Simulation summary

crystal & space group & case & theory & remark & result \\
\hline
InZr₂TiN₅ & Cmc2₁, No. 36 & - & r2SCAN & - & magnetization M 0.00 μB per atom \\
Ba₃GdIrO₆ & R3̄c, No. 167 & - & r2SCAN & - & absolute value of eQV_zz/h at the gadolinium nucleus 1134 MHz; highest ν_NQR(Gd) 567 MHz; EFG tensor eigenvalue Vzz for O 8.64 ×10²¹ V/m²; EFG asymmetry parameter η at the O site 0.09; absolute value of eQV_zz/h at the oxygen nucleus 5.35 MHz; highest ν_NQR(O) 1.60 MHz \\
film of tetragonal Si₃Ge(112) [diamond structure (110)] on cubic ZnS(110) & - & - & r2SCAN+rVV10 with HSE06 band edges & not checked against measurements & band offset VBM(Si₃Ge) − VBM(ZnS) 2.02 eV; band offset CBM(Si₃Ge) − CBM(ZnS) -0.56 eV \\
SrScNpO₆ & P3̄1c, No. 163 & - & r2SCAN & - & absolute value of eQV_zz/h at the oxygen nucleus 1.78 MHz; highest ν_NQR(O) 0.533 MHz \\
BiGaTeO₆ & P312, No. 149 & - & r2SCAN & signs depend on the cell's orientation & purely electronic Pockels coefficient r22 0.21 pm/V; purely electronic Pockels coefficient r41 0.00 pm/V \\
Li₂BaSiSe₄ & I4̄2m, No. 121 & - & r2SCAN+SOC & - & spin-orbit-induced spin splitting in the valence band 0.00 meV; valence-band spin-splitting coefficient α 0.12 eV Å; conduction-electron spin splitting 0.00 meV \\
Ag₆Zn₅Ga & Cmmm, No. 65 & - & r2SCAN & - & C44 60.6 GPa; C55 61.1 GPa; C66 7.6 GPa \\
CdZnSn2Sb4 & I-4 & gap: own, wavelength: 193, period: 100, width: 30, height: 150 & r2SCAN+rVV10, with independent particles & - & n (film, λ = 193 nm) 0.85; extinction coefficient k of the film at 193 nm 2.11 \\
Na₃Cr₃TiO₈ & R3̄m, No. 166 & - & r2SCAN+U & - & average volume per atom 10.9 Å3/atom \\
FeIn2Te3Se & P1 & - & r2SCAN+rVV10 & - & average Fe Bader charge 0.79 e; average In Bader charge 0.87 e; average Te Bader charge -0.57 e; average Se Bader charge -0.81 e \\
LiLa₄AuO₈ & Cmmm, No. 65 & p-type conduction & r2SCAN+SOC & - & Seebeck coefficient (1e+18 cm⁻³ doping, 900 K) 806 μV/K; Seebeck coefficient (1e+19 cm⁻³ doping, 900 K) 607 μV/K; Seebeck coefficient (1e+20 cm⁻³ doping, 900 K) 409 μV/K; Seebeck coefficient (1e+21 cm⁻³ doping, 900 K) 212 μV/K \\
2H-CrS₂ & - & +5.4% shear strain between [11-20] and [0001] & PET-MAD-S 1.6+D3(BJ) (machine-learned potential) & without LO-TO splitting & highest-frequency Γ mode without LO–TO splitting 507 cm^-1 \\